First-principles data

With HSE06, we obtain for Cu4Mg4NiO9 (C2/m) a unit-cell volume of 346.0 Å³ and a number of atoms in the cell of 36.

With PET-OMAD-S (machine-learned potential), we obtain for Sc2AgGa (P4/mmm) a unit-cell volume of 75.13 Å³ and a number of formula units Z of 1.

With r²SCAN, we obtain for B4 magnesium selenide a unit-cell volume of 104.8 Å³ and a number of formula units Z of 2.

Calculations on CdHg2Se3 (Cm) with PBEsol+D3 yield a unit-cell volume of 673.5 Å³ and a number of atoms in the cell of 24.

Calculations on NaLiO2 (P6_3/mmc) with r²SCAN yield a unit-cell volume of 82.35 Å³, a number of formula units Z of 2 and a volume per atom of 10.29 Å³.

Calculations on PbSn2Se3 (P-3m1) with r²SCAN yield a unit-cell volume of 168.1 Å³ and a number of formula units Z of 1.

With r2SCAN+rVV10, we obtain for USe2I2 (P-1) a unit-cell volume (10 atoms) of 354.9 Å³.

With r²SCAN, we obtain for Ho2Rh3Ga (P-3m1) a unit-cell volume (12 atoms) of 207.8 Å³.

Calculations on CsRbW4N12 (F-43m) with PET-OMAD-S (machine-learned potential) yield a unit-cell volume of 1169 Å³ and a number of formula units Z of 4.

Calculations on Sc4AuZn3 (P4/mmm) with PBEsol yield a unit-cell volume (Z = 1) of 145.4 Å³.

With PBEsol, we obtain for Au2AgSn (I-4m2) a unit-cell volume (Z = 2) of 146.8 Å³.

With r2SCAN+rVV10, we obtain for osarsite (OsAsS) a unit-cell volume of 195.3 Å³, a number of atoms in the cell of 12 and a volume per atom of 16.27 Å³.

Calculations on 4H-SnS2 (P63mc) with r2SCAN+rVV10 yield a unit-cell volume (6 atoms) of 138.6 Å³.

With PBEsol, we obtain for NaFeS3 (R-3) a unit-cell volume (hexagonal axes) of 557.1 Å³ and a number of formula units Z of 6.

With PBEsol, we obtain for VMoN2 (P312) a unit-cell volume (Z = 3) of 109.4 Å³ and a volume per atom of 9.117 Å³.

With PBEsol, we obtain for CaGa3Al (I4mm) a unit-cell volume (10 atoms) of 202.6 Å³ and a volume per atom of 20.26 Å³.

With r2SCAN+U, we obtain for PbMnCl6 (R-3) a unit-cell volume (hexagonal axes) of 606.5 Å³ and a number of formula units Z of 3.

Calculations on Tb2Au2Sn (P4/mbm) with PBE yield a unit-cell volume of 240.1 Å³ and a number of formula units Z of 2.

With PBE+D3, we obtain for beta-gallium oxide a unit-cell volume of 215.2 Å³, a number of atoms in the cell of 20 and a volume per atom of 10.76 Å³.

With MACE-MPA-0 (machine-learned potential), we obtain for Sn2SSe (R-3m) a unit-cell volume (hexagonal axes) of 317.3 Å³ and a number of formula units Z of 3.

With r²SCAN, we obtain for PrRuAl4 (Pmma) a unit-cell volume (12 atoms) of 227.0 Å³.

With PET-MAD-S 1.6+D3(BJ) (machine-learned potential), we obtain for spinel hafnium(IV) nitride a unit-cell volume (56 atoms) of 727.1 Å³.

With MACE-MPA-0+D3(BJ) (machine-learned potential), we obtain for ZrSnO4 (Pmmm) a unit-cell volume (12 atoms) of 153.6 Å³ and a volume per atom of 12.80 Å³.

Calculations on La2ScFeO6 (P4/mmm) with LDA yield a unit-cell volume (Z = 1) of 116.3 Å³.

Calculations on Ru5Ni (P-6m2) with r2SCAN-L yield a unit-cell volume (6 atoms) of 80.21 Å³.

With r²SCAN, we obtain for BeMg4Se3Te2 (Imm2) a unit-cell volume of 538.4 Å³ and a number of atoms in the cell of 20.

With r2SCAN+rVV10, we obtain for Ge4Te3S (P2/c) a unit-cell volume of 411.2 Å³ and a number of formula units Z of 2.

With r²SCAN, we obtain for Li2HfN2 (P-3m1) a unit-cell volume of 49.40 Å³ and a number of formula units Z of 1.

With MACE-MPA-0+D3(BJ) (machine-learned potential), we obtain for ordered ZnSe0.25Te0.75 (Pm) a unit-cell volume of 216.4 Å³, a number of atoms in the cell of 8 and a volume per atom of 27.05 Å³.

Calculations on Sc5Ta4S (I4/mmm) with PET-OMat-S (machine-learned potential) yield a unit-cell volume of 422.4 Å³, a number of formula units Z of 2 and a volume per atom of 21.12 Å³.

Calculations on CaZn2Ga2 (P4/nmm) with PBE yield a unit-cell volume (Z = 2) of 196.7 Å³.

With revPBE+D3, we obtain for KAg2PS4 (I-42m) a unit-cell volume of 343.2 Å³ and a number of formula units Z of 2.